DFT results

crystal, symmetry, case, functional, remark, result
AgZnVS4, I-4, -, DFT (PBEsol), doubtful: the gap is so narrow that the bands may be inverted, m_e* 0.42 m₀
Ga(IO3)3, P6_3, -, r2SCAN meta-GGA, -, Pugh's ratio B/G 1.83; longitudinal sound velocity 3.54 km/s; transverse acoustic velocity 1.99 km/s; mean acoustic wave velocity 2.21 km/s; Debye characteristic temperature 269 K; glass limit of κ_lat 0.70 W/(m·K)
Hf5Zr2N2(20-3), C2/m, -, r2SCAN meta-GGA, -, E_surf 1.68 J/m²
tetragonal In (110) on top of tetragonal AuI (001), -, -, r2SCAN+rVV10, this method failed a lab check: work of separation, interfacial work of separation 0.28 J/m²
SrCaS2O8, P-3m1, -, RS-DDH, -, computed minimum direct band gap 9.425 eV
CaCo2O3, Cmmm, -, r2SCAN+rVV10, doubtful: it includes the strain energy of another functional's geometry, formation energy per atom -1.68 eV per atom
NdCuW2O8, P-1, "(-111) surface, ending in O over O, from the bulk band edges", r2SCAN meta-GGA, 4f levels left out, valence band maximum below the vacuum level 5.81 eV
Ba2Zn5Ga3, P-4m2, -, r2SCAN meta-GGA, -, ε_2^inter(0.5 eV) 85; ε_2^inter(0.75 eV) 43; ε_2^inter(1 eV) 28; ε_2^inter(1.25 eV) 20; ε_2^inter(1.5 eV) 21; ε_2^inter(2 eV) 22
EuRh2Ge2, I4/mmm, -, r2SCAN meta-GGA, -, "Drude plasma frequency 3.81 eV; root-mean-square Fermi velocity 4.67 ×10⁵ m/s; ρ·λ 17.2 ×10⁻¹⁶ Ω m²; minimum plasma energy ħω_p 3.30 eV; ω_p,max 4.67 eV; ρ_0λ along the best axis 12.5 ×10⁻¹⁶ Ω m²"
YZrN2(10-10), R-3m, 9.5 Å thick film, HSE06 hybrid DFT, -, computed bandgap energy 0.00 eV
Mg3Pt12Ge, P4/mmm, "Cd_Mg defect (site 1 of 2), sublattice concentration 1/6", r2SCAN meta-GGA, -, electronic DOS in a window of about ±0.4 eV centered on the Fermi energy 0.674 states/eV per atom
CoC34O4, R-3m, -, r2SCAN+rVV10, -, shortest C–O bond length 1.14 Å; shortest C–C distance 1.39 Å; shortest Co–C bond length 1.75 Å
KPH, P1, uniaxially strained by +3% along [100], DFT (PBEsol), -, longest K–X distance (X = first-shell neighbor) 2.737 Å; strain averaged over the two transverse directions -0.288 %
Ag2HgSnSTe3, Cm, 4 GPa, DFT (PBEsol), -, longest S–X distance (X = first-shell neighbor) 2.732 Å; ΔV/V_0 -9.527 %
Tl2SeI4, I4/mmm, -, optB88-vdW, -, lowest ω_opt(Γ) (< 0 if imaginary) 19.60 cm⁻¹
UNi2B2C, I4/mmm, uniaxially strained by +1.5% along [110], DFT (PBEsol), -, net magnetization 0.00 μ_B/atom
Cr2Se2S(310), Pbcn, -, r2SCAN+rVV10, -, E_surf 0.91 J/m²
Cr4OF11, C2, -, r2SCAN+U, -, "barrier height for polarisation switching, upper bound 56.9 meV per atom"
BiGaTeO6, P312, -, r2SCAN meta-GGA, -, "a-axis lattice thermal conductivity at room temperature (r2SCAN, phonon BTE) 6.02 W/(m·K); lattice thermal cond. κ_latt ∥ b (T = 300 K, r2SCAN, Boltzmann eq.) 6.02 W/(m·K); c-axis lattice thermal conductivity at room temperature from the Boltzmann transport equation with r2SCAN 4.72 W/(m·K); phonon mean-free-path at a normalised accumulated thermal conductivity of 0.5 at room temperature (Peierls–Boltzmann equation, r²SCAN) 23.0 nm; mean κ_lat at room temperature with no phonon–isotope scattering (r2SCAN phonon BTE) 5.61 W/(m·K); fractional four-phonon contribution to the inverse lifetime of heat-carrying phonons at room temperature from Boltzmann transport theory at the r2SCAN level 7.6 %"
CsNbN2, Fd-3m, mobile holes (h⁺), r2SCAN with spin–orbit coupling, -, absolute Seebeck coefficient S(T = 600 K) at doping level N = 1e+18 cm⁻³ 706 μV/K; absolute Seebeck coefficient S(T = 600 K) at doping level N = 1e+19 cm⁻³ 507 μV/K; absolute Seebeck coefficient S(T = 600 K) at doping level N = 1e+20 cm⁻³ 309 μV/K; absolute Seebeck coefficient S(T = 600 K) at doping level N = 1e+21 cm⁻³ 114 μV/K
Ba2FeTaO6, P4/mmm, "ordered, space group P4/mmm, 33% unlike pairs", HSE06 hybrid DFT, -, maximum spin magnetic moment on a single atom 4.237 μ_B
LiPuOTe, P4/nmm, -, r2SCAN meta-GGA, -, ⟨q_Bader⟩(Li) 0.86 e; ⟨q_Bader⟩(Pu) 1.98 e; ⟨q_Bader⟩(O) -1.33 e; ⟨q_Bader⟩(Te) -1.50 e
CsRbScInO4, P2/m, -, r2SCAN meta-GGA, -, lowest ω_opt(Γ) (< 0 if imaginary) 59.78 cm⁻¹; mean electronic dielectric constant ε_∞ 3.958; directionally averaged long-wavelength refractive index 1.990
AgCd2AlS4, I-42m, Fe on Al's site, r2SCAN with HSE06 band edges, -, ZPL for capture of a valence-band hole (initial charge state -1) 1.97 eV; E_rel (h⁺ capture at q = -1) 0.23 eV; mean phonon energy E_ph for capture of a hole by the -1 charge state 38 meV; lower bound on the electron–phonon coupling strength (Huang–Rhys S) for hole capture at defect charge -1 6.1; classical nonradiative hole-trapping barrier (defect charge -1 before capture) 3.25 eV; peak emission energy E_em for hole capture at charge -1 (if radiative) 1.74 eV